Computed values

compound, method, remark, Cahill-Watson-Pohl minimum thermal conductivity at room temperature [W/m-K], high-T Cahill-Watson-Pohl minimum thermal conductivity [W/m-K], longitudinal acoustic velocity [km s⁻¹], transverse sound speed c_T [km s⁻¹]
"non-crystalline germanium-silicon-tellurium-selenium (25 at.% Ge, 8 at.% Si, 14 at.% Te and 53 at.% Se)", r2SCAN+rVV10, a learned potential made the glass; its conductivities tend to be high, 0.27, 0.28, 2.32, 1.31
non-crystalline IZO (In:Zn = 72:28), r2SCAN+rVV10, a learned potential made the glass, 0.87, 0.96, 4.85, 2.38
amorphous Nb57La43 oxide, r2SCAN+rVV10, a learned potential made the glass, 0.76, 0.82, 4.43, 2.24
"non-crystalline germanium-arsenic-selenium (9 at.% Ge, 39 at.% As and 52 at.% Se)", r2SCAN+rVV10, a learned potential made the glass; its conductivities tend to be high, 0.28, 0.28, 2.30, 1.23
"non-crystalline boron-carbon-nitrogen (26 at.% B, 48 at.% C and 26 at.% N, ρ = 2.574 g/cm³)", r2SCAN+rVV10, a learned potential made the glass, 1.9, 3.6, 12.0, 6.94
amorphous B78N22 at 2.094 g/cm³, r2SCAN+rVV10, a learned potential made the glass; the alloy has partly unmixed, 1.8, 3.1, 11.1, 6.61
non-crystalline Lu-doped Ta2O5 (7 cation % Lu), r2SCAN+rVV10, a learned potential made the glass, 0.75, 0.80, 3.99, 2.17
"non-crystalline germanium-arsenic-selenium (5 at.% Ge, 27 at.% As and 68 at.% Se)", r2SCAN+rVV10, a learned potential made the glass; its conductivities tend to be high, 0.25, 0.25, 2.10, 1.12
"non-crystalline indium-antimony-tellurium (19 at.% In, 49 at.% Sb and 32 at.% Te)", r2SCAN+rVV10, a learned potential made the glass; its conductivities tend to be high, 0.28, 0.28, 2.49, 1.37
amorphous La59Al31Hf10 oxide, r2SCAN+rVV10, a learned potential made the glass, 0.80, 0.88, 4.78, 2.44
non-crystalline Ti-Nb-La-Zr-O (cation ratio Ti:Nb:La:Zr = 62:23:10:5), r2SCAN+rVV10, a learned potential made the glass, 1.0, 1.2, 5.62, 2.97
non-crystalline Si-Ti-Sr-O (cation ratio Si:Ti:Sr = 66:25:9), r2SCAN+rVV10, a learned potential made the glass, 0.98, 1.1, 5.33, 3.14
non-crystalline SiN0.389 (ρ = 2.377 g/cm³), r2SCAN+rVV10, a learned potential made the glass, 1.2, 1.5, 8.11, 4.84
amorphous Ge33In11Te56, r2SCAN+rVV10, a learned potential made the glass; its conductivities tend to be high, 0.29, 0.30, 2.53, 1.42
non-crystalline Al-Hf-Ta-O (cation ratio Al:Hf:Ta = 60:31:9), r2SCAN+rVV10, a learned potential made the glass, 1.1, 1.3, 5.70, 3.07
non-crystalline Si-Al-Ti-Zr-O (cation ratio Si:Al:Ti:Zr = 65:18:11:6), r2SCAN+rVV10, a learned potential made the glass, 1.0, 1.1, 5.50, 3.21